{"compound": "K3(B12H12)I", "space_group": "R-3m", "method": "DFT (r2SCAN)", "wavenumber of the most intense infrared band [1/cm]": 2546, "intensity of the strongest IR band [km/mol]": 2207, "total IR intensity [km/mol]": 4792, "highest polar LO phonon frequency [1/cm]": 2600}
{"compound": "Na6(PO4)2·H2O", "space_group": "C2/c", "method": "DFT (r2SCAN)", "wavenumber of the most intense infrared band [1/cm]": 3227, "intensity of the strongest IR band [km/mol]": 2855, "total IR intensity [km/mol]": 10627, "highest polar LO phonon frequency [1/cm]": 3272}